Compound & Space group & Functional & Result \\
\hline
Sr5YIn6 & Immm & r²SCAN & shear elastic modulus 19.8 GPa; Young's modulus (Y) 49.9 GPa; Poisson ratio (ν) 0.26; theoretical density 5.26 g/cm³; bulk modulus of elasticity 34.9 GPa; universal elastic anisotropy index 1.7 \\
Hf3TiN4 & Cmmm, orthorhombic & r²SCAN & shear elastic modulus 174 GPa; Young's modulus (Y) 431 GPa \\
wolframite-type manganese molybdate & P2/c, monoclinic & r²SCAN+U & shear elastic modulus 40 GPa; Young's modulus (Y) 109 GPa \\
RhIr3Si4 & Pm, monoclinic & r²SCAN & shear elastic modulus 110 GPa; Young's modulus (Y) 286 GPa; Poisson ratio (ν) 0.29; theoretical density 11.8 g/cm³; bulk modulus of elasticity 221 GPa; universal elastic anisotropy index 0.65 \\